At the HSE06 with r²SCAN's spin-orbit shift level, 1L-GaS/1L-MoTe₂ shows a calculated energy gap of MoTe₂ of 1.37 eV and a calculated energy gap of GaS of 3.30 eV.

At the r²SCAN+rVV10 level, Nb(110) on Ti-ended PbTiO3(100) (tetragonal perovskite structure) (remark: this method failed its lab check) shows a work of separation (WoS) of 2.35 J m⁻², a W_adh (upper limit 2 × metal surface energy) of 2.35 J m⁻² and a wetting angle θ of 93 degrees.

According to r²SCAN with HSE06 band edges, Mg(Ac) in TmAcWO₆ (No. 149) has a PL FWHM (300 K, electron capture, initial charge 0) of 0.79 eV.

At the DFT-r2SCAN level, Ca₂YAgS₄ (No. 10) shows an elastic stiffness C46 of 5.5 GPa.

At the DFT-r2SCAN level, LiMgBeH₅ (No. 15) shows an electron effective mass at 8° from [101̄] of 0.38 m0, an electron effective mass along the b axis of 0.43 m0 and an electron effective mass at 6° from [101] of 0.99 m0.

At the r²SCAN+rVV10 level, C₁₈H₁₇NO₃S (No. 2) shows an E(VB) − E(VB−1) of 0.00 eV.

According to DFT-PBEsol, InAl2N3 (P3m1) (-2% uniaxial strain along [0001]) has a lowest optical phonon frequency at Γ (imaginary shown as negative) of 104.4 cm⁻¹, an average κL at 300 K of 76.22 W m-1 K-1, a lattice thermal conductivity perpendicular to the c axis at 300 K of 95.14 W m-1 K-1, a lattice thermal conductivity κL along c at 300 K of 38.40 W m-1 K-1 and a Tr(κL)/3 at 300 K with zero isotopic mass variance of 76.67 W m-1 K-1.

At the DFT-r2SCAN level, Sc3Ni2RhSn3 (P-62m) shows a R(450 nm) of 46 %, a R(550 nm) of 53 %, a R(633 nm) of 51 % and a R(650 nm) of 51 %.

According to DFT-HSE06, the F(O)–Hf(Ge) center in quartz-type GeO₂ has a metastable (0/1+) CTL above the VBM of 4.81 eV and a metastable (0/1+) CTL below the CBM of 0.66 eV.

According to DFT-r2SCAN, BaB₆ (No. 221) has a volumetric mass density of 4.32 g/cm³, an energy relative to competing phases of -503 meV atom⁻¹ and a cohesive energy of 6.10 eV atom⁻¹. As measured, it has a density of 4.25 g/cm³ (X-ray density).

At the DFT-r2SCAN level, Sb(Si) (next to 6 Ni and 2 Si) in PtNi₃Si₄ (No. 11) (1 in 16) shows a lattice constant a of 5.270 Å, a lattice constant b of 3.440 Å, a unit cell dimension c of 11.52 Å, a ⟨dNN⟩ (dopant site, 8-fold coordination) of 2.589 Å and a volume change per atom of 2.650 %.

According to r²SCAN and r²SCAN+rVV10, BaAg₂SiSe₂S₂ (No. 5) (remark: signs depend on the cell's orientation) has a linear electro-optic coefficient r43 of -4.85 pm/V, a linear electro-optic coefficient r12 of 1.86 pm/V, a linear electro-optic coefficient r61 of 1.74 pm/V, a linear electro-optic coefficient r32 of -1.69 pm/V, a linear electro-optic coefficient r41 of -1.54 pm/V and a linear electro-optic coefficient r63 of -1.20 pm/V.